{"compound": "monoclinic InGa3N4 (indium gallium nitride)", "space_group": "Cm", "system": "N antisite on the Ga site, site 2a: 0.5 0 0.5", "method": "r²SCAN with HSE06 band edges", "remark": "further charges may be stable", "zero phonon line (electron capture at charge +2) [eV]": 1.42, "relaxation energy (electron capture at charge +2) [eV]": 0.38, "mean phonon energy (electron capture at charge +2) [meV]": 70, "lower bound on the Huang Rhys factor (electron capture at charge +2)": 5.4, "classical barrier to nonradiative capture (electron capture at charge +2) [eV]": 0.71, "emission peak if radiative (electron capture at charge +2) [eV]": 1.04}
{"compound": "triclinic Sc11Nb3O24 (scandium niobium oxide)", "space_group": "P1", "system": "W incorporated on the Nb sublattice, site 1a: 0.51 0.32 0.65", "method": "r²SCAN with HSE06 band edges", "remark": "further charges may be stable", "zero phonon line (hole capture at charge 0) [eV]": 3.55, "relaxation energy (hole capture at charge 0) [eV]": 0.93, "mean phonon energy (hole capture at charge 0) [meV]": 82, "lower bound on the Huang Rhys factor (hole capture at charge 0)": 11.4, "emission peak if radiative (hole capture at charge 0) [eV]": 2.62}
{"compound": "ZnCN2", "space_group": "I-42d", "system": "Al on Zn's site", "method": "r²SCAN with HSE06 band edges", "remark": "further charges may be stable", "zero phonon line (hole capture at charge 0) [eV]": 3.54, "relaxation energy (hole capture at charge 0) [eV]": 1.98, "mean phonon energy (hole capture at charge 0) [meV]": 91, "lower bound on the Huang Rhys factor (hole capture at charge 0)": 21.7, "classical barrier to nonradiative capture (hole capture at charge 0) [eV]": 0.31, "emission peak if radiative (hole capture at charge 0) [eV]": 1.56}
{"compound": "hexagonal MoS2 (molybdenum sulfide)", "space_group": "P63/mmc", "system": "Nd incorporated on the Mo sublattice", "method": "r²SCAN+rVV10 with HSE06 band edges", "remark": "further charges may be stable; The perfect crystal gains by a distortion that a defect or a carrier set off in another calculation, so it is probably unstable at 0 K, and these numbers are for the undistorted form", "zero phonon line (electron capture at charge 0) [eV]": 1.25, "relaxation energy (electron capture at charge 0) [eV]": 0.04, "emission peak if radiative (electron capture at charge 0) [eV]": 1.21, "emission width at 300 K (electron capture at charge 0) [eV]": 0.11}
{"compound": "cubic Ga7AlAs8 (gallium aluminum arsenide)", "space_group": "F-43m", "system": "As antisite on the Al site", "method": "DD-RSH-CAM", "remark": "further charges may be stable", "zero phonon line (hole capture at charge 0) [eV]": 0.97, "relaxation energy (hole capture at charge 0) [eV]": 0.14, "mean phonon energy (hole capture at charge 0) [meV]": 26, "lower bound on the Huang Rhys factor (hole capture at charge 0)": 5.6, "classical barrier to nonradiative capture (hole capture at charge 0) [eV]": 1.19, "emission peak if radiative (hole capture at charge 0) [eV]": 0.83}
{"compound": "BiF5", "space_group": "I4/m", "system": "Zr on Bi's site", "method": "r²SCAN+rVV10 with HSE06 band edges", "zero phonon line (hole capture at charge -1) [eV]": 2.79}
{"compound": "monoclinic ZnAu2F8 (zinc gold fluoride)", "space_group": "P21/c", "system": "O incorporated on the F sublattice, 4e (0.07, 0.1, 0.19)", "method": "r²SCAN with HSE06 band edges", "zero phonon line (hole capture at charge -1) [eV]": 3.16, "relaxation energy (hole capture at charge -1) [eV]": 0.61, "mean phonon energy (hole capture at charge -1) [meV]": 48, "lower bound on the Huang Rhys factor (hole capture at charge -1)": 12.7, "classical barrier to nonradiative capture (hole capture at charge -1) [eV]": 2.67, "emission peak if radiative (hole capture at charge -1) [eV]": 2.55}
{"compound": "chalcopyrite ZnSnN2", "system": "Ni incorporated on the Sn sublattice", "method": "r²SCAN with HSE06 band edges", "zero phonon line (hole capture at charge 0) [eV]": 0.66, "relaxation energy (hole capture at charge 0) [eV]": 0.11, "emission peak if radiative (hole capture at charge 0) [eV]": 0.55, "emission width at 300 K (hole capture at charge 0) [eV]": 0.18}
{"compound": "Rb2Zn2AsP", "space_group": "P-6m2", "system": "Gd on Zn's site, site 1c at 1/3 2/3 0", "method": "r²SCAN+rVV10 with HSE06 band edges", "remark": "further charges may be stable", "zero phonon line (hole capture at charge 0) [eV]": 0.76, "relaxation energy (hole capture at charge 0) [eV]": 0.71, "mean phonon energy (hole capture at charge 0) [meV]": 10, "lower bound on the Huang Rhys factor (hole capture at charge 0)": 68.7, "classical barrier to nonradiative capture (hole capture at charge 0) [eV]": 0.00}
{"compound": "monoclinic Si2SeS3", "space_group": "Cm", "system": "F incorporated on the S sublattice, site 2a: 0.12 0 0.91", "method": "r²SCAN+rVV10 with HSE06 band edges", "zero phonon line (electron capture at charge +1) [eV]": 2.16, "classical barrier to nonradiative capture (electron capture at charge +1) [eV]": 0.04}
{"compound": "chalcopyrite CuBSe2", "space_group": "I-42d", "system": "Br on Se's site", "method": "r²SCAN with HSE06 band edges", "zero phonon line (hole capture at charge 0) [eV]": 1.21, "relaxation energy (hole capture at charge 0) [eV]": 0.19, "mean phonon energy (hole capture at charge 0) [meV]": 42, "lower bound on the Huang Rhys factor (hole capture at charge 0)": 4.6, "classical barrier to nonradiative capture (hole capture at charge 0) [eV]": 1.32, "emission peak if radiative (hole capture at charge 0) [eV]": 1.01}
{"compound": "chalcopyrite BeSnAs2", "system": "Sn self-interstitial", "method": "r²SCAN with HSE06 band edges", "remark": "further charges may be stable", "zero phonon line (hole capture at charge +1) [eV]": 0.84, "relaxation energy (hole capture at charge +1) [eV]": 0.10, "mean phonon energy (hole capture at charge +1) [meV]": 20, "lower bound on the Huang Rhys factor (hole capture at charge +1)": 4.8, "classical barrier to nonradiative capture (hole capture at charge +1) [eV]": 1.43, "emission peak if radiative (hole capture at charge +1) [eV]": 0.74}
{"compound": "trigonal TmAcWO6 (thulium actinium tungsten oxide)", "space_group": "P312", "system": "Zr incorporated on the Ac sublattice", "method": "r²SCAN with HSE06 band edges", "remark": "further charges may be stable", "zero phonon line (hole capture at charge 0) [eV]": 3.67, "relaxation energy (hole capture at charge 0) [eV]": 1.09, "mean phonon energy (hole capture at charge 0) [meV]": 75, "lower bound on the Huang Rhys factor (hole capture at charge 0)": 14.4, "classical barrier to nonradiative capture (hole capture at charge 0) [eV]": 1.54, "emission peak if radiative (hole capture at charge 0) [eV]": 2.59}
{"compound": "triclinic ZnIn2Se2S2", "space_group": "P1", "system": "Fe incorporated on the Zn sublattice", "method": "r²SCAN+rVV10 with HSE06 band edges", "zero phonon line (electron capture at charge +1) [eV]": 1.33, "relaxation energy (electron capture at charge +1) [eV]": 0.23, "mean phonon energy (electron capture at charge +1) [meV]": 28, "lower bound on the Huang Rhys factor (electron capture at charge +1)": 8.1, "classical barrier to nonradiative capture (electron capture at charge +1) [eV]": 1.30, "emission peak if radiative (electron capture at charge +1) [eV]": 1.10}
{"compound": "orthorhombic Si2(CN2)N2", "space_group": "Aea2", "system": "Ga incorporated on the C sublattice", "method": "HSE06 hybrid DFT", "zero phonon line (electron capture at charge 0) [eV]": 4.16, "relaxation energy (electron capture at charge 0) [eV]": 0.79, "mean phonon energy (electron capture at charge 0) [meV]": 87, "lower bound on the Huang Rhys factor (electron capture at charge 0)": 9.1, "classical barrier to nonradiative capture (electron capture at charge 0) [eV]": 3.56, "emission peak if radiative (electron capture at charge 0) [eV]": 3.37}
{"compound": "cristobalite-like GeSe2", "space_group": "I-42d", "system": "Se vacancy", "method": "r²SCAN+rVV10 with HSE06 band edges", "zero phonon line (hole capture at charge -1) [eV]": 1.37, "relaxation energy (hole capture at charge -1) [eV]": 0.35, "mean phonon energy (hole capture at charge -1) [meV]": 17, "lower bound on the Huang Rhys factor (hole capture at charge -1)": 20.4, "classical barrier to nonradiative capture (hole capture at charge -1) [eV]": 0.74, "emission peak if radiative (hole capture at charge -1) [eV]": 1.02}
{"compound": "monoclinic ScVO2(SeO3)2", "space_group": "P21/c", "system": "N incorporated on the O sublattice, 4e (0.5, 0.57, 0.97)", "method": "r²SCAN with HSE06 band edges", "zero phonon line (electron capture at charge 0) [eV]": 2.39, "relaxation energy (electron capture at charge 0) [eV]": 0.97, "mean phonon energy (electron capture at charge 0) [meV]": 64, "lower bound on the Huang Rhys factor (electron capture at charge 0)": 15.3, "classical barrier to nonradiative capture (electron capture at charge 0) [eV]": 0.52, "emission peak if radiative (electron capture at charge 0) [eV]": 1.42}
{"compound": "hexagonal WMo3Se8 (tungsten molybdenum selenide)", "space_group": "P-6m2", "system": "Mo vacancy, Wyckoff site 2h, x = 1/3, y = 2/3, z = 0.25", "method": "r²SCAN+rVV10 with HSE06 band edges", "remark": "further charges may be stable", "zero phonon line (electron capture at charge 0) [eV]": 0.98, "relaxation energy (electron capture at charge 0) [eV]": 0.14, "mean phonon energy (electron capture at charge 0) [meV]": 18, "lower bound on the Huang Rhys factor (electron capture at charge 0)": 7.9, "classical barrier to nonradiative capture (electron capture at charge 0) [eV]": 1.23, "emission peak if radiative (electron capture at charge 0) [eV]": 0.83}
{"compound": "CuPt-ordered GaAlAs2", "space_group": "R3m", "system": "Eu incorporated on the Ga sublattice", "method": "r²SCAN with HSE06 band edges", "remark": "further charges may be stable", "zero phonon line (hole capture at charge -1) [eV]": 1.00, "relaxation energy (hole capture at charge -1) [eV]": 0.15, "mean phonon energy (hole capture at charge -1) [meV]": 19, "classical barrier to nonradiative capture (hole capture at charge -1) [eV]": 1.21, "emission peak if radiative (hole capture at charge -1) [eV]": 0.85, "emission width at 300 K (hole capture at charge -1) [eV]": 0.21}
{"compound": "Bi7Ta3O18", "space_group": "P1", "system": "Sn on Bi's site, site 1a at 0.9 0.7 0.41", "method": "r²SCAN with HSE06 band edges", "zero phonon line (electron capture at charge 0) [eV]": 2.31, "relaxation energy (electron capture at charge 0) [eV]": 0.92, "mean phonon energy (electron capture at charge 0) [meV]": 55, "lower bound on the Huang Rhys factor (electron capture at charge 0)": 16.5, "classical barrier to nonradiative capture (electron capture at charge 0) [eV]": 0.53, "emission peak if radiative (electron capture at charge 0) [eV]": 1.39}
{"compound": "Sr2GeSe4", "space_group": "Ama2", "system": "Se vacancy, site 8c at 0.06 0.28 0.14", "method": "r²SCAN+rVV10 with HSE06 band edges", "remark": "further charges may be stable", "zero phonon line (electron capture at charge +1) [eV]": 1.83, "relaxation energy (electron capture at charge +1) [eV]": 0.78, "mean phonon energy (electron capture at charge +1) [meV]": 23, "lower bound on the Huang Rhys factor (electron capture at charge +1)": 34.0, "classical barrier to nonradiative capture (electron capture at charge +1) [eV]": 0.35, "emission peak if radiative (electron capture at charge +1) [eV]": 1.05}
{"compound": "alpha-Ge", "system": "Ta interstitial", "method": "r²SCAN with HSE06 band edges", "zero phonon line (hole capture at charge 0) [eV]": 0.55, "relaxation energy (hole capture at charge 0) [eV]": 0.21, "mean phonon energy (hole capture at charge 0) [meV]": 20, "lower bound on the Huang Rhys factor (hole capture at charge 0)": 10.6, "classical barrier to nonradiative capture (hole capture at charge 0) [eV]": 0.14, "emission peak if radiative (hole capture at charge 0) [eV]": 0.35}
{"compound": "orthorhombic Ba2In2O5 (barium indium oxide)", "space_group": "Ima2", "system": "Mg incorporated on the In sublattice, site 4b, x/a = 0.25, y/b = 0.56, z/c = 0.03", "method": "r²SCAN with HSE06 band edges", "remark": "further charges may be stable", "zero phonon line (electron capture at charge 0) [eV]": 1.60, "relaxation energy (electron capture at charge 0) [eV]": 0.93, "mean phonon energy (electron capture at charge 0) [meV]": 41, "lower bound on the Huang Rhys factor (electron capture at charge 0)": 22.5, "classical barrier to nonradiative capture (electron capture at charge 0) [eV]": 0.12, "emission peak if radiative (electron capture at charge 0) [eV]": 0.67}
{"compound": "4H-SiC", "space_group": "P63mc", "system": "Cr on Si's site, site 2b at 1/3 2/3 0.25", "method": "HSE06 hybrid DFT", "zero phonon line (hole capture at charge -1) [eV]": 2.38, "relaxation energy (hole capture at charge -1) [eV]": 0.38, "mean phonon energy (hole capture at charge -1) [meV]": 90, "lower bound on the Huang Rhys factor (hole capture at charge -1)": 4.2, "classical barrier to nonradiative capture (hole capture at charge -1) [eV]": 2.67, "emission peak if radiative (hole capture at charge -1) [eV]": 2.01}
{"compound": "monoclinic LiTlNd2Mo4O16", "space_group": "C2/c", "system": "H interstitial", "method": "r²SCAN with HSE06 band edges", "zero phonon line (hole capture at charge 0) [eV]": 2.54, "relaxation energy (hole capture at charge 0) [eV]": 1.04, "mean phonon energy (hole capture at charge 0) [meV]": 74, "classical barrier to nonradiative capture (hole capture at charge 0) [eV]": 0.54, "emission peak if radiative (hole capture at charge 0) [eV]": 1.50, "emission width at 300 K (hole capture at charge 0) [eV]": 0.69}
{"compound": "orthorhombic YBO2Se", "space_group": "Cmc21", "system": "Y vacancy", "method": "r²SCAN with HSE06 band edges", "zero phonon line (electron capture at charge -2) [eV]": 1.40, "relaxation energy (electron capture at charge -2) [eV]": 0.66, "mean phonon energy (electron capture at charge -2) [meV]": 35, "lower bound on the Huang Rhys factor (electron capture at charge -2)": 19.1, "classical barrier to nonradiative capture (electron capture at charge -2) [eV]": 0.21, "emission peak if radiative (electron capture at charge -2) [eV]": 0.74}
{"compound": "monoclinic Sr2Ge3O8", "space_group": "C2/m", "system": "N incorporated on the O sublattice, Wyckoff position 4i (0.09, 0, 0.4)", "method": "r²SCAN with HSE06 band edges", "zero phonon line (electron capture at charge 0) [eV]": 2.61, "relaxation energy (electron capture at charge 0) [eV]": 1.08, "mean phonon energy (electron capture at charge 0) [meV]": 68, "lower bound on the Huang Rhys factor (electron capture at charge 0)": 15.9, "classical barrier to nonradiative capture (electron capture at charge 0) [eV]": 0.53, "emission peak if radiative (electron capture at charge 0) [eV]": 1.52}
{"compound": "trigonal LaPdSbO6", "space_group": "P312", "system": "Fe incorporated on the Sb sublattice", "method": "r²SCAN with HSE06 band edges", "zero phonon line (hole capture at charge -1) [eV]": 2.33, "relaxation energy (hole capture at charge -1) [eV]": 0.45, "mean phonon energy (hole capture at charge -1) [meV]": 56, "lower bound on the Huang Rhys factor (hole capture at charge -1)": 8.0, "emission peak if radiative (hole capture at charge -1) [eV]": 1.89}
{"compound": "β-Ga2O3", "space_group": "C2/m", "system": "N on O's site, site 4i at 0.5 0 0.76", "method": "HSE06 hybrid DFT", "zero phonon line (hole capture at charge -1) [eV]": 2.97, "relaxation energy (hole capture at charge -1) [eV]": 1.08, "mean phonon energy (hole capture at charge -1) [meV]": 59, "lower bound on the Huang Rhys factor (hole capture at charge -1)": 18.3, "classical barrier to nonradiative capture (hole capture at charge -1) [eV]": 0.84, "emission peak if radiative (hole capture at charge -1) [eV]": 1.90}
{"compound": "BiScS3", "space_group": "P21/m", "system": "Fe on Sc's site", "method": "r²SCAN+rVV10 with HSE06 band edges", "zero phonon line (hole capture at charge -1) [eV]": 0.91, "relaxation energy (hole capture at charge -1) [eV]": 0.28, "mean phonon energy (hole capture at charge -1) [meV]": 30, "lower bound on the Huang Rhys factor (hole capture at charge -1)": 9.3, "classical barrier to nonradiative capture (hole capture at charge -1) [eV]": 0.35, "emission peak if radiative (hole capture at charge -1) [eV]": 0.63}
{"compound": "MgZnSe2", "space_group": "P-4m2", "system": "Mg vacancy", "method": "r²SCAN+rVV10 with HSE06 band edges", "remark": "further charges may be stable", "zero phonon line (electron capture at charge -1) [eV]": 1.42, "relaxation energy (electron capture at charge -1) [eV]": 0.49, "mean phonon energy (electron capture at charge -1) [meV]": 22, "lower bound on the Huang Rhys factor (electron capture at charge -1)": 22.3, "classical barrier to nonradiative capture (electron capture at charge -1) [eV]": 0.45, "emission peak if radiative (electron capture at charge -1) [eV]": 0.93}
{"compound": "AgAlGe2O6", "space_group": "C2/c", "system": "Ga on Ge's site", "method": "r²SCAN with HSE06 band edges", "remark": "further charges may be stable", "zero phonon line (electron capture at charge 0) [eV]": 1.82, "relaxation energy (electron capture at charge 0) [eV]": 1.02, "mean phonon energy (electron capture at charge 0) [meV]": 62, "lower bound on the Huang Rhys factor (electron capture at charge 0)": 16.5, "emission peak if radiative (electron capture at charge 0) [eV]": 0.80}